First-principles data

TaNbW₂S₈ (space group Pmm2) by r2SCAN+rVV10 => hyperbolic window width 0.39 eV, avg. Im ε_inter for λ from 800 to 2500 nm 5.9
CaMg2Zn10 (space group Fmmm) by r2SCAN => hyperbolic window width 0.00 eV, avg. Im ε_inter for λ from 800 to 2500 nm 65